DFT results

Formula, Symmetry, System, Method, Remark, Result
tetragonal Au2Bi2Sr, I4/mmm, -, r2SCAN+rVV10, -, Fermi-level DOS projected onto Sr 4d orbitals (per eV per Sr atom) 0.23; Fermi-level DOS projected onto Au 5d orbitals (per eV per Au atom) 0.090; Fermi-level DOS projected onto Bi 6s orbitals (per eV per Bi atom) 0.053; Fermi-level DOS projected onto Bi 6p orbitals (per eV per Bi atom) 0.56
CNbSe2Ta, -, 2D form, rev-vdW-DF2, doubtful, work function φ 5.21 eV